Calculated properties

Q: What does SevenNet-l3i5 (machine-learned potential) give for Ba$_2$Cu$_2$AsSbF$_2$ in #99?
A: The unit cell volume (8 atoms) is 179.4 Å³ and the volume per atom is 22.42 Å³.